DFT results

When Sr3Ag2In (P4/mmm) is calculated with DFT-r2SCAN, the volume is 30.8 Å³ per atom. When AuHfNb₂ (P4mm, tetragonal) is calculated with DFT-r2SCAN, the nearest neighbours (Nb–Nb) is 2.80 Å and the nearest neighbours (Hf–Au) is 2.90 Å.